Computed values

MnSO4 [Cmcm], at 300 K by r2SCAN+U -> a-axis lattice thermal conductivity of a single 100 nm grain 4.1 W/m·K, b-axis lattice thermal conductivity of a single 100 nm grain 2.4 W/m·K, lattice thermal conductivity κL of an individual 100 nm crystallite along the c axis 3.0 W/m·K
KYIn₂I₅Cl [P1] by PET-MAD-S 1.6 (machine-learned potential) -> mean atomic volume 44.4 Å3/atom
Ca₃PdSn₅ [P6̄2m] by DFT-r2SCAN -> palladium 4d occupation number per atom 9.4, centroid of the occupied Pd 4d PDOS (EF = 0) -3.31 eV, tin 5s occupation number per atom 1.6, centroid of the occupied Sn 5s PDOS (EF = 0) -7.35 eV, tin 5p occupation number per atom 3.1, centroid of the occupied Sn 5p PDOS (EF = 0) -2.76 eV
MgHfPd2 [P63/mmc], neutral Pd-on-Mg antisite, 32-atom cell by HSE03 -> DOS near EF (about ±0.4 eV) 0.470 states/eV per atom
Na2CoSe2 [Ibam] by DFT-r2SCAN -> electron effective mass along the c axis 3.7 m0, electron effective mass along a 4.7 m0, electron effective mass along b 32 m0
LiLa₂WO₆ [P2₁/c] by r2SCAN+U -> modulus of the W atomic spin moment with SO coupling 0.40 μB
Ba₂CuO₂Cl [R3̄m] by DFT-r2SCAN -> ω_max 683 1/cm, highest LO phonon frequency at Γ 683 1/cm, first moment of the normalized phonon density of states 203 1/cm, first-moment Debye temperature 390 K, width of the largest phonon bandgap 209 1/cm, vibrational energy at 0 K 37.8 meV atom⁻¹
CsK₄CuO₂Se [P4/mmm], Zn_Cu, 1/4 substitution by r2SCAN+D4 (remark: doubtful: the moment doesn't fit the electron count, so bands are partly filled on this k-mesh) -> calculated maximum bandgap in the neighbourhood of the Fermi energy 0.966 eV, calculated energy gap between occupied and unoccupied states 0.000 eV